First-principles data

At the r2SCAN + spin-orbit coupling level, electron carriers in CsAu(NH3) (C2/c) (remark: The undoped crystal's own electrons and holes change the coefficient by 10 μV/K or more up to 10¹⁸ per cm³ at 900 K, and the second set's often at heavier doping and lower temperature too. Those values hang on the gap, and on giving electrons and holes the same relaxation time. r2SCAN usually makes a gap too narrow. HSE06 gives these bands a gap of 1.08 eV) shows a (PF/τ)_max (300 K) of 12 ×10¹⁰ W/(m K² s), a (PF/τ)_max (600 K) of 25 ×10¹⁰ W/(m K² s) and a (PF/τ)_max (900 K) of 38 ×10¹⁰ W/(m K² s).
At the r2SCAN + spin-orbit coupling level, hole-type charge carriers in ThCu2Si2 (I4/mmm) (remark: The undoped crystal's own electrons and holes change the coefficient by 10 μV/K or more up to 10²¹ per cm³ at 300 K, up to 10²¹ at 600 K and up to 10²¹ at 900 K, and the second set's often at heavier doping and lower temperature too. Those values, of which some even have their sign reversed, hang on the overlap, and on giving electrons and holes the same relaxation time. r2SCAN can close a real gap) shows a (PF/τ)_max (300 K) of 0.79 ×10¹⁰ W/(m K² s), a (PF/τ)_max (600 K) of 0.60 ×10¹⁰ W/(m K² s) and a (PF/τ)_max (900 K) of 0.035 ×10¹⁰ W/(m K² s).
At the r2SCAN + spin-orbit coupling level, electron carriers in KBe2B3O7 (C2/c) shows a (PF/τ)_max (300 K) of 3.3 ×10¹⁰ W/(m K² s), a (PF/τ)_max (600 K) of 9.0 ×10¹⁰ W/(m K² s) and a (PF/τ)_max (900 K) of 16 ×10¹⁰ W/(m K² s).
At the r2SCAN + spin-orbit coupling level, hole-type charge carriers in Cs2UO4 (I4/mmm) shows a (PF/τ)_max (300 K) of 4.8 ×10¹⁰ W/(m K² s), a (PF/τ)_max (600 K) of 16 ×10¹⁰ W/(m K² s) and a (PF/τ)_max (900 K) of 30 ×10¹⁰ W/(m K² s).
According to HSE06 + spin-orbit coupling, hole-type charge carriers in In3SbS6 (P2_1/m) has a (PF/τ)_max (300 K) of 8.6 ×10¹⁰ W/(m K² s), a (PF/τ)_max (600 K) of 16 ×10¹⁰ W/(m K² s) and a (PF/τ)_max (900 K) of 21 ×10¹⁰ W/(m K² s).
According to r2SCAN + spin-orbit coupling, electrons in Sr4Bi2O (P21/m) (remark: The undoped crystal's own electrons and holes change the coefficient by 10 μV/K or more up to 10¹⁸ per cm³ at 600 K and up to 10¹⁹ at 900 K, and the second set's often at heavier doping and lower temperature too. Those values hang on the gap, and on giving electrons and holes the same relaxation time. r2SCAN usually makes a gap too narrow. HSE06 gives these bands a gap of 0.14 eV) has a (S²σ/τ)_max at T = 300 K subject to abs(S) ≥ 100 μV/K of 1.0 ×10¹⁰ W/(m K² s) and a (S²σ/τ)_max at T = 600 K subject to abs(S) ≥ 100 μV/K of 3.7 ×10¹⁰ W/(m K² s).
At the r2SCAN + spin-orbit coupling level, electron carriers in SmN (Fm-3m) (remark: The undoped crystal's own electrons and holes change the coefficient by 10 μV/K or more up to 10¹⁸ per cm³ at 300 K, up to 10¹⁹ at 600 K and up to 10²⁰ at 900 K, and the second set's often at heavier doping and lower temperature too. Those values hang on the gap, and on giving electrons and holes the same relaxation time. r2SCAN usually makes a gap too narrow. In the DFT code and without spin-orbit coupling, HSE06 gives these bands a gap of 0.65 eV) shows a (PF/τ)_max (300 K) of 7.7 ×10¹⁰ W/(m K² s), a (PF/τ)_max (600 K) of 20 ×10¹⁰ W/(m K² s) and a (PF/τ)_max (900 K) of 36 ×10¹⁰ W/(m K² s).
At the HSE06 + spin-orbit coupling level, electrons in RhAsO4 (I41md) shows a (PF/τ)_max (300 K) of 3.4 ×10¹⁰ W/(m K² s), a (PF/τ)_max (600 K) of 9.4 ×10¹⁰ W/(m K² s) and a (PF/τ)_max (900 K) of 17 ×10¹⁰ W/(m K² s).